DFT results

Calculations on orthorhombic Ca<sub>2</sub>NbN<sub>3</sub> (Cmc2<sub>1</sub>) with DFT (r2SCAN) yield a density of states effective mass for electrons of 2.1 mₑ, an effective conduction band density of states (300 K) of 7.6e+19 per cm³, a spacing of the two lowest CBs of 0.04 eV, an effective mass of holes of 4.2 mₑ, a hole density-of-states effective mass of 6.0 mₑ and an effective valence band density of states (300 K) of 3.7e+20 per cm³.
With DFT (r2SCAN), we obtain for La3FeAlS7 (P63) a density of states effective mass for electrons of 8.4 mₑ, an effective conduction band density of states (300 K) of 6.1e+20 per cm³, an energy separation to the next conduction band of the same spin of 0.16 eV, an effective mass of holes of 4.6 mₑ, a hole density-of-states effective mass of 5.5 mₑ and an effective valence band density of states (300 K) of 3.2e+20 per cm³.
With DFT (r2SCAN), we obtain for trigonal Ag<sub>2</sub>ZrF<sub>8</sub> (P-3m1) a density of states effective mass for electrons of 6.5 mₑ, an effective conduction band density of states (300 K) of 4.1e+20 per cm³, an energy separation to the next conduction band of the same spin of 0.00 eV, an effective mass of holes of 0.62 mₑ, a hole density-of-states effective mass of 7.9 mₑ and an effective valence band density of states (300 K) of 5.6e+20 per cm³.
With r2SCAN+rVV10, we obtain for C9H12INO3 (P21) a density of states effective mass for electrons of 7.0 mₑ, an effective conduction band density of states (300 K) of 4.6e+20 per cm³, a spacing of the two lowest CBs of 0.06 eV, an effective mass of holes of 15 mₑ, a hole density-of-states effective mass of 9.6 mₑ and an effective valence band density of states (300 K) of 7.5e+20 per cm³.
With r2SCAN+rVV10, we obtain for monoclinic CsRb<sub>2</sub>KBr<sub>4</sub> (P2/m) a density of states effective mass for electrons of 0.38 mₑ, an effective conduction band density of states (300 K) of 6e+18 per cm³, a spacing of the two lowest CBs of 0.85 eV, an effective mass of holes of 3.1 mₑ, a hole density-of-states effective mass of 6.7 mₑ and an effective valence band density of states (300 K) of 4.4e+20 per cm³.
Calculations on orthorhombic Bi<sub>5</sub>O<sub>7</sub>I with r2SCAN+rVV10 yield a density of states effective mass for electrons of 1.4 mₑ, an effective conduction band density of states (300 K) of 4e+19 per cm³, a spacing of the two lowest CBs of 0.00 eV, an effective mass of holes of 1.7 mₑ, a hole density-of-states effective mass of 2.3 mₑ and an effective valence band density of states (300 K) of 8.8e+19 per cm³.
Calculations on cubic Cs<sub>2</sub>LiUCl<sub>6</sub> (Fm-3m) with r2SCAN+U yield a density of states effective mass for electrons of 2.8 mₑ, an effective conduction band density of states (300 K) of 1.2e+20 per cm³, an energy separation to the next conduction band of the same spin of 0.00 eV, an energy offset to the CBM of the other spin channel of 0.55 eV, a hole density-of-states effective mass of 21 mₑ and an effective valence band density of states (300 K) of 2.4e+21 per cm³.
Calculations on Cs3Sm3ZrS8 (R-3m) with r2SCAN+rVV10 yield a density of states effective mass for electrons of 0.62 mₑ, an effective conduction band density of states (300 K) of 1.2e+19 per cm³, a spacing of the two lowest CBs of 0.30 eV, an effective mass of holes of 0.93 mₑ, a hole density-of-states effective mass of 2.1 mₑ and an effective valence band density of states (300 K) of 7.7e+19 per cm³.
Calculations on monoclinic Li<sub>2</sub>ThSnS<sub>4</sub> (P2/m) with DFT (r2SCAN) yield a density of states effective mass for electrons of 1.2 mₑ, an effective conduction band density of states (300 K) of 3.5e+19 per cm³, a spacing of the two lowest CBs of 0.40 eV, an effective mass of holes of 0.73 mₑ, a hole density-of-states effective mass of 3.2 mₑ and an effective valence band density of states (300 K) of 1.4e+20 per cm³.
With DFT (r2SCAN), we obtain for monoclinic Cs<sub>3</sub>KCd<sub>2</sub>Pb<sub>2</sub> (Pm) a density of states effective mass for electrons of 0.97 mₑ, an effective conduction band density of states (300 K) of 2.4e+19 per cm³, a spacing of the two lowest CBs of 0.19 eV, an effective mass of holes of 2.2 mₑ, a hole density-of-states effective mass of 6.6 mₑ and an effective valence band density of states (300 K) of 4.2e+20 per cm³.
Calculations on orthorhombic Na<sub>3</sub>ScSi<sub>2</sub>O<sub>7</sub> (Pnma) with DFT (r2SCAN) yield a density of states effective mass for electrons of 0.59 mₑ, an effective conduction band density of states (300 K) of 1.1e+19 per cm³, a spacing of the two lowest CBs of 0.60 eV, an effective mass of holes of 2.2 mₑ, a hole density-of-states effective mass of 3.1 mₑ and an effective valence band density of states (300 K) of 1.3e+20 per cm³.
With r2SCAN+U+rVV10, we obtain for tetragonal Rb<sub>2</sub>VCl<sub>4</sub>F (P4/mmm) a density of states effective mass for electrons of 20 mₑ, an effective conduction band density of states (300 K) of 2.3e+21 per cm³, an energy separation to the next conduction band of the same spin of 1.26 eV, an effective mass of holes of 18 mₑ, a hole density-of-states effective mass of 12 mₑ and an effective valence band density of states (300 K) of 1.1e+21 per cm³.
With r2SCAN+rVV10, we obtain for Na3Er2SbTe6 (C2/m) a density of states effective mass for electrons of 2.8 mₑ, an effective conduction band density of states (300 K) of 1.2e+20 per cm³, a spacing of the two lowest CBs of 0.00 eV, an effective mass of holes of 0.92 mₑ, a hole density-of-states effective mass of 3.1 mₑ and an effective valence band density of states (300 K) of 1.4e+20 per cm³.
Calculations on tetragonal PtRuO<sub>4</sub> (I4<sub>1</sub>md) with DFT (r2SCAN) yield a density of states effective mass for electrons of 2.4 mₑ, an effective conduction band density of states (300 K) of 9.4e+19 per cm³, an energy separation to the next conduction band of the same spin of 0.40 eV, an effective mass of holes of 1.5 mₑ, a hole density-of-states effective mass of 2.4 mₑ and an effective valence band density of states (300 K) of 9.4e+19 per cm³.
With r2SCAN+U, we obtain for monoclinic AcWO<sub>4</sub> (C2/c) a density of states effective mass for electrons of 1.5 mₑ, an effective conduction band density of states (300 K) of 4.8e+19 per cm³, an energy separation to the next conduction band of the same spin of 0.84 eV, an effective mass of holes of 7.1 mₑ, a hole density-of-states effective mass of 16 mₑ and an effective valence band density of states (300 K) of 1.7e+21 per cm³.
With r2SCAN+rVV10, we obtain for orthorhombic Sr<sub>2</sub>PbS<sub>3</sub> (Immm) a density of states effective mass for electrons of 1.2 mₑ, an effective conduction band density of states (300 K) of 3.1e+19 per cm³, a spacing of the two lowest CBs of 0.30 eV, an effective mass of holes of 0.52 mₑ, a hole density-of-states effective mass of 2.0 mₑ and an effective valence band density of states (300 K) of 7e+19 per cm³.
With r2SCAN+U, we obtain for tetragonal Mn<sub>2</sub>TiO<sub>4</sub> (P4<sub>3</sub>22) a density of states effective mass for electrons of 2.4 mₑ, an effective conduction band density of states (300 K) of 9.2e+19 per cm³, an energy separation to the next conduction band of the same spin of 0.02 eV, an energy offset to the CBM of the other spin channel of 0.15 eV, an effective mass of holes of 3.1 mₑ and a hole density-of-states effective mass of 2.2 mₑ.
With r2SCAN+rVV10, we obtain for monoclinic Ca<sub>3</sub>Pm<sub>2</sub>UAs<sub>6</sub> (C2/m) a density of states effective mass for electrons of 11 mₑ, an effective conduction band density of states (300 K) of 9e+20 per cm³, a spacing of the two lowest CBs of 0.14 eV, an effective mass of holes of 0.96 mₑ, a hole density-of-states effective mass of 2.1 mₑ and an effective valence band density of states (300 K) of 7.7e+19 per cm³.
With r2SCAN+rVV10, we obtain for triclinic C<sub>9</sub>H<sub>14</sub>O<sub>3</sub> (P-1) a density of states effective mass for electrons of 5.8 mₑ, an effective conduction band density of states (300 K) of 3.5e+20 per cm³, a spacing of the two lowest CBs of 0.08 eV, an effective mass of holes of 19 mₑ, a hole density-of-states effective mass of 11 mₑ and an effective valence band density of states (300 K) of 8.9e+20 per cm³.
With DFT (r2SCAN), we obtain for triclinic Ca<sub>4</sub>CrN<sub>4</sub> (P-1) a density of states effective mass for electrons of 1.2 mₑ, an effective conduction band density of states (300 K) of 3.4e+19 per cm³, an energy separation to the next conduction band of the same spin of 0.08 eV, an effective mass of holes of 5.7 mₑ, a hole density-of-states effective mass of 7.1 mₑ and an effective valence band density of states (300 K) of 4.7e+20 per cm³.
Calculations on monoclinic Rb<sub>2</sub>Tl<sub>2</sub>HgBr<sub>6</sub> (C2/m) with r2SCAN+rVV10 yield a density of states effective mass for electrons of 3.4 mₑ, an effective conduction band density of states (300 K) of 1.6e+20 per cm³, a spacing of the two lowest CBs of 1.62 eV, an effective mass of holes of 1.1 mₑ, a hole density-of-states effective mass of 1.8 mₑ and an effective valence band density of states (300 K) of 6.1e+19 per cm³.
With DFT (r2SCAN), we obtain for cubic LiMgRhH<sub>6</sub> (P-43m) a density of states effective mass for electrons of 1.2 mₑ, an effective conduction band density of states (300 K) of 3.4e+19 per cm³, a spacing of the two lowest CBs of 0.00 eV, an effective mass of holes of 0.79 mₑ, a hole density-of-states effective mass of 4.9 mₑ and an effective valence band density of states (300 K) of 2.7e+20 per cm³.
Calculations on CdZnMnTe3 (Imm2) with r2SCAN+rVV10 yield a density of states effective mass for electrons of 0.26 mₑ, an effective conduction band density of states (300 K) of 3.2e+18 per cm³, an energy separation to the next conduction band of the same spin of 0.24 eV, an effective mass of holes of 0.89 mₑ, a hole density-of-states effective mass of 1.8 mₑ and an effective valence band density of states (300 K) of 6.1e+19 per cm³.
With DFT (r2SCAN), we obtain for tetragonal LiCd<sub>2</sub>GaS<sub>4</sub> (I-42m) a density of states effective mass for electrons of 0.24 mₑ, an effective conduction band density of states (300 K) of 2.9e+18 per cm³, a spacing of the two lowest CBs of 1.55 eV, an effective mass of holes of 1.1 mₑ, a hole density-of-states effective mass of 2.0 mₑ and an effective valence band density of states (300 K) of 7.3e+19 per cm³.
Calculations on BaGaAlTe4 (P4/nbm) with r2SCAN+rVV10 yield a density of states effective mass for electrons of 0.28 mₑ, an effective conduction band density of states (300 K) of 3.6e+18 per cm³, a spacing of the two lowest CBs of 1.59 eV, an effective mass of holes of 0.80 mₑ, a hole density-of-states effective mass of 2.8 mₑ and an effective valence band density of states (300 K) of 1.2e+20 per cm³.
With r2SCAN+rVV10, we obtain for Rb3LiS2 (Ibam) a density of states effective mass for electrons of 0.37 mₑ, an effective conduction band density of states (300 K) of 5.8e+18 per cm³, a spacing of the two lowest CBs of 1.28 eV, an effective mass of holes of 2.9 mₑ, a hole density-of-states effective mass of 7.4 mₑ and an effective valence band density of states (300 K) of 5.1e+20 per cm³.
Calculations on cubic Cs<sub>2</sub>SrVI<sub>6</sub> (Fm-3m) with r2SCAN+U+rVV10 yield a density of states effective mass for electrons of 1.9 mₑ, an effective conduction band density of states (300 K) of 6.7e+19 per cm³, an energy separation to the next conduction band of the same spin of 0.05 eV, an effective mass of holes of 4.0 mₑ, a hole density-of-states effective mass of 4.3 mₑ and an effective valence band density of states (300 K) of 2.3e+20 per cm³.
With DFT (r2SCAN), we obtain for monoclinic Ba<sub>2</sub>BiNbO<sub>6</sub> (C2/m) a density of states effective mass for electrons of 0.66 mₑ, an effective conduction band density of states (300 K) of 1.4e+19 per cm³, a spacing of the two lowest CBs of 0.21 eV, an effective mass of holes of 0.43 mₑ, a hole density-of-states effective mass of 0.85 mₑ and an effective valence band density of states (300 K) of 2e+19 per cm³.
With r2SCAN+rVV10, we obtain for C2H5O3Re (P21/c) a density of states effective mass for electrons of 14 mₑ, an effective conduction band density of states (300 K) of 1.3e+21 per cm³, a spacing of the two lowest CBs of 0.00 eV, an effective mass of holes of 12 mₑ, a hole density-of-states effective mass of 11 mₑ and an effective valence band density of states (300 K) of 8.8e+20 per cm³.
Calculations on tetragonal SrCu<sub>2</sub>O<sub>2</sub> (I4<sub>1</sub>/amd) with DFT (r2SCAN) yield a density of states effective mass for electrons of 0.45 mₑ, an effective conduction band density of states (300 K) of 7.6e+18 per cm³, a spacing of the two lowest CBs of 0.01 eV, an effective mass of holes of 1.8 mₑ, a hole density-of-states effective mass of 3.4 mₑ and an effective valence band density of states (300 K) of 1.6e+20 per cm³.
With r2SCAN+rVV10, we obtain for chalcopyrite MgSnAs<sub>2</sub> a density of states effective mass for electrons of 0.096 mₑ, an effective conduction band density of states (300 K) of 7.4e+17 per cm³, a spacing of the two lowest CBs of 0.66 eV, an effective mass of holes of 0.50 mₑ, a hole density-of-states effective mass of 0.62 mₑ and an effective valence band density of states (300 K) of 1.2e+19 per cm³.
With DFT (r2SCAN), we obtain for trigonal LiRaCuF<sub>6</sub> (P312) a density of states effective mass for electrons of 28 mₑ, an effective conduction band density of states (300 K) of 3.7e+21 per cm³, an energy separation to the next conduction band of the same spin of 0.00 eV, an effective mass of holes of 9.4 mₑ, a hole density-of-states effective mass of 10 mₑ and an effective valence band density of states (300 K) of 8.2e+20 per cm³.